C42H30N2O2 (space group P-1) was studied in r2SCAN+rVV10, where its ⟨V_Bader⟩(C) equals 11.0 Å3, its ⟨V_Bader⟩(H) equals 6.0 Å3, its ⟨V_Bader⟩(O) equals 15.1 Å3 and its ⟨V_Bader⟩(N) equals 12.4 Å3.

K2PbCl8 (space group C2/m, #12) was studied in r2SCAN+rVV10, where its ⟨V_Bader⟩(K) equals 21.9 Å3, its ⟨V_Bader⟩(Pb) equals 16.4 Å3 and its ⟨V_Bader⟩(Cl) equals 33.1 Å3.

V3AsO9 (space group Cc) was studied in r²SCAN, where its ⟨V_Bader⟩(V) equals 7.9 Å3, its ⟨V_Bader⟩(As) equals 16.2 Å3 and its ⟨V_Bader⟩(O) equals 18.3 Å3.

Within r²SCAN, TlSH (space group Cmcm) is found to have a ⟨V_Bader⟩(Tl) of 31.2 Å3, a ⟨V_Bader⟩(H) of 6.6 Å3 and a ⟨V_Bader⟩(S) of 29.1 Å3.